DFT results

r²SCAN run on Ti3Al (P63/mmc) finished: lightness in the CIE L*a*b* color space = 79, redness (a*) = 1, colour coordinate b* = -1, C*_ab = 2